| formula | symmetry | theory | remark | result |
|---|---|---|---|---|
| Cu<sub>2</sub>O<sub>3</sub> (copper sesquioxide) | Fdd2 | r2SCAN + spin-orbit coupling | The undoped crystal's own electrons and holes change the coefficient by 10 μV/K or more up to 10¹⁸ per cm³ at 300 K, up to 10²⁰ at 600 K and up to 10²¹ at 900 K, and the second set's often at heavier doping and lower temperature too. Those values, of which some even have their sign reversed, hang on the gap, and on giving electrons and holes the same relaxation time. r2SCAN usually makes a gap too narrow. HSE06 gives these bands a gap of 1.52 eV; The holes are so heavy that they may hop rather than move in bands, which the calculation assumes | n<sub>i</sub>(300 K) 1.9e+17 cm^-3; n<sub>i</sub>(600 K) 2.8e+19 cm^-3; n<sub>i</sub>(900 K) 1.8e+20 cm^-3 |
| rhombohedral tungsten(IV) sulfide | - | HSE06 + spin-orbit coupling | - | n<sub>i</sub>(900 K) 1.1e+16 cm^-3 |